Simulation summary

DFT-LDA run on trigonal Sn6CuCo5 (P-3m1) finished: volume of the unit cell (12 atoms) = 195.4 Å³, volume per atom = 16.28 Å³
DFT (PBEsol) run on CsCuAlF6 (C2) finished: volume of the unit cell (Z = 2) = 301.4 Å³, volume per atom = 16.74 Å³
r2SCAN+rVV10 run on monoclinic Zn2Pb3SeSTe3 (Cm) finished: volume of the unit cell (Z = 2) = 618.8 Å³
HSE06+D3 run on orthorhombic SbF3 (Ama2) finished: volume of the unit cell (Z = 4) = 264.2 Å³
r2SCAN+rVV10 run on orthorhombic Bi2SiS5 (P2_12_12_1) finished: volume of the unit cell (32 atoms) = 833.3 Å³, volume per atom = 26.04 Å³
DFT (PBEsol) run on cubic Ir2Ti (Fd-3m) finished: volume of the unit cell = 372.7 Å³, number of atoms in the cell = 24, volume per atom = 15.53 Å³
r2SCAN meta-GGA run on tetragonal Zr2SiAs3 (P-4m2) finished: volume of the unit cell = 111.3 Å³, number of formula units Z = 1
DFT (PBEsol) run on orthorhombic Fe2CaO4 (Cmcm) finished: volume of the unit cell = 284.9 Å³, number of atoms in the cell = 28
r2SCAN meta-GGA run on tetragonal SnCu2Mg (P4/mmm) finished: volume of the unit cell (Z = 1) = 64.54 Å³
DFT (PBEsol) run on CeCuBi (F-43m) (remark: doubtful) finished: volume of the unit cell (Z = 4) = 289.0 Å³
DFT (PBEsol) run on orthorhombic AgLiTl2Br2Cl2 (Pmm2) finished: volume of the unit cell = 216.2 Å³, number of atoms in the cell = 8
DFT (PBE) run on rhombohedral AlScO3 (R-3c) finished: volume of the unit cell (hexagonal axes, 30 atoms) = 290.9 Å³
PET-OMat-S (machine-learned potential) run on trigonal Zn2YbAs2 (P-3m1) (remark: doubtful: it relaxed to a cell whose proportions differ from the given one's by over 8%) finished: volume of the unit cell = 102.2 Å³, number of atoms in the cell = 5, volume per atom = 20.44 Å³
DFT (PBEsol) run on tetragonal Ni2TaCd (P4/mmm) finished: volume of the unit cell = 58.50 Å³, number of atoms in the cell = 4, volume per atom = 14.62 Å³
PBE+D3(BJ) run on InBiSbAsSeTe5 (Pm) finished: volume of the unit cell = 296.2 Å³, number of formula units Z = 1
optB88-vdW run on HfW (Fd-3m) finished: volume of the unit cell = 291.8 Å³, number of atoms in the cell = 16